[r²SCAN] Ba2LuZrHO5 [Pmc21]: net magnetic moment per f.u. = 0.00 Bohr magnetons
[r²SCAN] Mn₄As₃O [Pm]: net magnetic moment = 0.00 μB per formula unit
[RPBE] MoPt2-type VPt₂: total moment μ_tot = 0.00 μB per formula unit
[HSE06] Co₈Al [I4/mmm]: magnetic moment = 13.85 μB per formula unit
[AM05] Cr₂FeCoAl₈ [I4/mmm] (remark: not the ground state): total spin moment = 4.27 μB per formula unit
[HSEsol] LaAlF₆ [R3̄m]: magnetic moment = 0.00 μB/formula unit
[r²SCAN] ZrCo₇Pd₂₄ [Pm3̄m] (remark: the magnetic order is undecided): magnetic moment = 3.38 μB per formula unit
[r²SCAN] ReNiSn [F4̄3m] (remark: another spin order may be lower): magnetic moment = 2.91 μB/formula unit
[r²SCAN] La₃MnNi₈ [R3m]: total magnetic moment = 5.15 μB/formula unit
[LDA] TiCo2Sn [P4/mmm] (remark: other calculations of this phase find no net moment): total moment μ_tot = 1.07 μB per formula unit
[optB86b-vdW] Co₃CuAg₄ [P3m1] (remark: another spin order may be lower): net magnetic moment per f.u. = 4.85 Bohr magnetons
[r²SCAN+rVV10] BeAl₂SnP₄ [I4̄]: total spin moment = 0.00 μB per formula unit
[r²SCAN] EuBe₂P₂ [P3̄m1]: total magnetic moment = 7.0 μB per formula unit
[r²SCAN+rVV10] CsPF₆ (caesium hexafluorophosphate) [Fm3̄m]: magnetic moment = 0.00 μB/formula unit
[r²SCAN+U+rVV10] V₃SeCl₇ [P3m1]: total moment μ_tot = 0.00 μB per formula unit
[LAK] MnRhAgSn [F-43m] (remark: another spin order may be lower): net moment = 4.27 μB/formula unit
[r²SCAN] Mg₅Pt₂ [Ibam]: magnetic moment = 0.00 μB/formula unit
[r²SCAN+rVV10] In2Al4As6H [C2]: net magnetic moment = 0.00 μB/formula unit
[r²SCAN] cubic spinel AgIn₅S₈ [F4̄3m]: total magnetic moment = 0.00 μB/formula unit
[r²SCAN] Y₂Sc₃Pd₄Si₆ [Immm]: total magnetic moment = 0.00 μB per formula unit
[r²SCAN] Li₇Sr₄CuSi₄O₁₆ [P4̄]: magnetic moment = 0.00 μB per formula unit
[HSE12s] Fe₃Co₃Pd₄ [P3m1] (remark: another spin order may be lower): total spin moment = 17.51 μB per formula unit
[PBE+U] Na₂CoV₂O₇ [P4̄2₁m]: total magnetic moment per formula unit = 3.0 μB
[r²SCAN] Zr₂PNO₅F₆ [I4₁md]: total magnetic moment per formula unit = 0.00 μB